DFT results

Task: estimate the r2SCAN result for the (01-12) surface of Cs11TlBi4O12 in R3.
Answer: surface energy 0.23 J/m²

Task: estimate the r2SCAN result for the (111) facet of Ba3Ta4ReO15 in P4/mbm.
Answer: surface energy 1.15 J/m²

Q: What does r2SCAN give for the (112) surface of BeGeAs2 in I-42d (remark: may be polar)?
A: The surface energy is 1.06 J/m².

Q: What does r2SCAN give for the (20-21) facet of YAu4Zn6 in P-6m2?
A: The surface energy is 0.95 J/m².

Task: estimate the r2SCAN result for the (100) facet of double perovskite Ba2CaReO6 in I4/m (11.8 Å thick film).
Answer: surface energy 1.08 J/m²

Task: estimate the r2SCAN+rVV10 result for the (0001) facet of Ca3SnI2 in P-3m1.
Answer: surface energy 0.13 J/m²

Task: estimate the r2SCAN+rVV10 result for the (110) surface of MgSnSb2 in I-42d.
Answer: surface energy 0.61 J/m²

Q: What does r2SCAN give for the (111) facet of Mn4SiB2 in Cmmm?
A: The surface energy is 1.83 J/m².

Task: estimate the r2SCAN result for the (02-21) facet of Fe3Ni in R-3m (top layer Fe3Ni, then Fe3Ni).
Answer: surface energy 2.38 J/m²

Q: What does r2SCAN give for the (100) surface of SmPt2Si2 in P4/nmm (ending in SmPt2Si2 over SmPt2Si2)?
A: The surface energy is 1.38 J/m².

Q: What does HSE06 give for the (100) facet of AgAl in P4/nmm (8.6 Å thick film) (remark: doubtful: it includes the strain energy of another functional's geometry)?
A: The surface energy is 1.01 J/m².

Q: What does r2SCAN give for the (010) facet of Sc4Ni3Ir in Pmmm (non-spin-polarized)?
A: The surface energy is 1.56 J/m².

Task: estimate the r2SCAN result for the (211) facet of cubic lead hafnate (remark: perhaps lowered by a distortion).
Answer: surface energy 1.03 J/m²

Task: estimate the r2SCAN result for the (101) facet of orthorhombic triiron boride in Pnma.
Answer: surface energy 2.67 J/m²

Task: estimate the rev-vdW-DF2 result for the (110) facet of ThSi2-type yttrium disilicide (13.8 Å thick film) (remark: doubtful: it includes the strain energy of another functional's geometry).
Answer: surface energy 0.95 J/m²

Task: estimate the BEEF-vdW result for the (0001) facet of Co2AgSn4 in R-3m (9.0 Å thick film) (remark: doubtful: it includes the strain energy of another functional's geometry).
Answer: surface energy 0.78 J/m²

Task: estimate the r2SCAN result for the (100) facet of Na2Zn2Si2O7 in Ama2 (top layer a half-occupied layer of Na, then O).
Answer: surface energy 0.71 J/m²

Q: What does r2SCAN give for the (0001) facet of Pt2In2As in P3m1?
A: The surface energy is 0.49 J/m².

Q: What does LDA give for the (010) facet of FeCoSi in Pnma (3.7 Å thick film) (remark: doubtful: it includes the strain energy of another functional's geometry)?
A: The surface energy is 2.73 J/m².

Q: What does r2SCAN give for the (211) facet of MoMn in Fd-3m?
A: The surface energy is 2.54 J/m².

Q: What does r2SCAN give for the (105) surface of Y5Cd4Al in P4/mmm?
A: The surface energy is 1.09 J/m².

Task: estimate the r2SCAN+rVV10 result for the (100) facet of Ba3BiO in Pm-3m (top layer a half-occupied layer of Ba2O, then BaBi).
Answer: surface energy 0.57 J/m²

Task: estimate the r2SCAN result for the (001) facet of BaCrO4 (barium chromate) in Cmcm (15.9 Å thick film).
Answer: surface energy 0.26 J/m²

Q: What does PET-MAD-S 1.6 (machine-learned potential) give for the (11-20) facet of Zr2S in P-3m1 (3.5 Å thick film)?
A: The surface energy is 1.68 J/m².

Q: What does r2SCAN give for the (331) surface of Ni7Pt in Fm-3m?
A: The surface energy is 2.29 J/m².

Q: What does r2SCAN give for the (121) facet of ZrNb9 in P4/m?
A: The surface energy is 2.11 J/m².

Q: What does r2SCAN give for the (01-12) facet of Ag8Ga7SbO16 in R-3m?
A: The surface energy is 0.45 J/m².

Task: estimate the r2SCAN+rVV10 result for the (10-14) facet of PbSb2Te4 in R-3m (top layer a half-occupied layer of Pb, then Te).
Answer: surface energy 0.39 J/m²

Q: What does r2SCAN give for the (310) surface of Ti2In5 in P4/mbm (ending in In over Ti)?
A: The surface energy is 1.02 J/m².

Q: What does r2SCAN give for the (011) facet of Hg2MoO3(SeO3) in Pbcm (remark: perhaps lowered by a distortion)?
A: The surface energy is 0.33 J/m².

Q: What does r2SCAN give for the (213) facet of tetragonal diplatinum silicide?
A: The surface energy is 1.52 J/m².

Q: What does r2SCAN give for the (111) facet of Ca3Pd7As4 in C2/m?
A: The surface energy is 0.98 J/m².